DFT results

compound, symmetry, experiment, functional, result
Cs6H2BrF3, "C2/m, monoclinic", -, r2SCAN+rVV10 shifted to the HSE06 gap, RI (long-wavelength limit) 1.62; electronic dielectric constant 2.61; n(589 nm) 1.64; long-wavelength refractive-index anisotropy 0.013; optical anisotropy Δn (589 nm) 0.014; Abbe number (νd) 31
RaLiH3, "Pm-3m, cubic", -, r2SCAN shifted to the HSE06 gap, RI (long-wavelength limit) 2.04; electronic dielectric constant 4.16; n(589 nm) 2.12; Abbe number (νd) 19; direct absorption edge (α = 1 μm⁻¹) 4.21 eV; theoretical blueshift of the absorption onset from the bandgap 0.83 eV
CaCr2P4O14, "P1, triclinic", -, r2SCAN+U shifted to the HSE06 gap, RI (long-wavelength limit) 1.71; electronic dielectric constant 2.94; n(589 nm) 1.73; long-wavelength refractive-index anisotropy 0.029; optical anisotropy Δn (589 nm) 0.032; Abbe number (νd) 48
rhombohedral C60 polymer (carbon), "R-3m, rhombohedral", "C (diamond, Fd-3m): electronic permittivity 5.66 (square of optical refractive index); C (graphite, P63/mmc): size of the birefringence 0.5 (single crystal); C (phase not stated): refractive index 2.42 (at 589 nm, coordination 4)", r2SCAN+rVV10 shifted to the HSE06 gap, RI (long-wavelength limit) 2.55; electronic dielectric constant 6.49; n(589 nm) 2.66; long-wavelength refractive-index anisotropy 0.361; optical anisotropy Δn (589 nm) 0.292; direct absorption edge (α = 1 μm⁻¹) 1.59 eV
K6Cl5F, "C2/m, monoclinic", -, r2SCAN+rVV10 shifted to the HSE06 gap, RI (long-wavelength limit) 1.53; electronic dielectric constant 2.34; n(589 nm) 1.55; long-wavelength refractive-index anisotropy 0.001; optical anisotropy Δn (589 nm) 0.001; Abbe number (νd) 53
YSrF5, "C2/c, monoclinic", -, r2SCAN shifted to the HSE06 gap, RI (long-wavelength limit) 1.52; electronic dielectric constant 2.31; n(589 nm) 1.53; long-wavelength refractive-index anisotropy 0.020; optical anisotropy Δn (589 nm) 0.021; Abbe number (νd) 100
Sn2BaS3, "Pm, monoclinic", -, r2SCAN+rVV10 shifted to the HSE06 gap, RI (long-wavelength limit) 3.04; electronic dielectric constant 9.23; n(589 nm) 3.67; long-wavelength refractive-index anisotropy 0.287; optical anisotropy Δn (589 nm) 0.957; direct absorption edge (α = 1 μm⁻¹) 1.36 eV
C13H9FN4O4, P-1, -, r2SCAN+rVV10 shifted to the HSE06 gap, RI (long-wavelength limit) 2.05; electronic dielectric constant 4.19; n(589 nm) 2.40; long-wavelength refractive-index anisotropy 0.981; optical anisotropy Δn (589 nm) 1.558; direct absorption edge (α = 1 μm⁻¹) 2.43 eV
C13H9F2NO, "P-1, triclinic", -, r2SCAN+rVV10 shifted to the HSE06 gap, RI (long-wavelength limit) 1.83; electronic dielectric constant 3.34; n(589 nm) 1.89; long-wavelength refractive-index anisotropy 0.447; optical anisotropy Δn (589 nm) 0.521; Abbe number (νd) 18
KNa3Ag2P2, Pm, -, r2SCAN shifted to the HSE06 gap, RI (long-wavelength limit) 2.82; electronic dielectric constant 7.93; n(589 nm) 3.53; long-wavelength refractive-index anisotropy 0.652; optical anisotropy Δn (589 nm) 1.580; direct absorption edge (α = 1 μm⁻¹) 1.79 eV
Rb2CoF5, Pmmm, -, r2SCAN+U shifted to the HSE06 gap, RI (long-wavelength limit) 1.46; electronic dielectric constant 2.14; n(589 nm) 1.48; long-wavelength refractive-index anisotropy 0.024; optical anisotropy Δn (589 nm) 0.028; Abbe number (νd) 38
BiLi6Sb, "R-3m, rhombohedral", -, r2SCAN shifted to the HSE06 gap with spin–orbit coupling, RI (long-wavelength limit) 3.14; electronic dielectric constant 9.84; n(589 nm) 3.85; long-wavelength refractive-index anisotropy 0.005; optical anisotropy Δn (589 nm) 0.041; direct absorption edge (α = 1 μm⁻¹) 1.81 eV